Computed values

According to DFT (r2SCAN), Mo₂Ti₃Hf₂N₇ in R3m has a unit cell volume (hexagonal axes, 42 atoms) of 430.9 Å³.
According to r²SCAN+rVV10, KOsAs in P4/nmm has a unit cell volume of 173.0 Å³ and a number of atoms in the cell of 6.
According to MS1, InGaS₂ in I4/mcm has a unit cell volume (16 atoms) of 372.4 Å³.
According to PET-OMAD-S+D3(BJ) (machine-learned potential), beta-plumbous oxide in Pbcm has a unit-cell volume of 141.2 Å³, a number of formula units Z of 4 and a volume per atom of 17.65 Å³.
At the DFT (r2SCAN) level, Cd₃Mg₃S₅Te in P3m1 shows a volume of the unit cell of 305.7 Å³ and a number of atoms in the cell of 12.
At the PBE+D3 level, Al₂PAs in R3m shows a cell volume V (hexagonal axes, 12 atoms) of 262.5 Å³.
At the hybrid DFT (HSE06) level, Ti2Ru3PtAl2 in I-4m2 shows a volume of the conventional unit cell of 221.3 Å³, a number of formula units Z of 2 and a volume per atom of 13.83 Å³.
According to PET-OMAD-S (machine-learned potential), tungstic oxide in P-42₁m has a unit cell volume of 222.9 Å³ and a number of formula units Z of 4.
According to r²SCAN+D4, BaMn2Sb2 in I4/mmm has a cell volume (10 atoms) of 277.2 Å³.
At the DFT (r2SCAN) level, SrMgCdSn₂ in F222 shows a unit-cell volume (Z = 4) of 563.3 Å³.
At the DFT (r2SCAN) level, barium lanthanum indate in P2₁ shows a unit cell volume (Z = 2) of 230.0 Å³ and a volume per atom of 16.43 Å³.
At the DFT (LDA) level, LiH₃O₂ in C2/m shows a volume of the unit cell (Z = 4) of 161.6 Å³.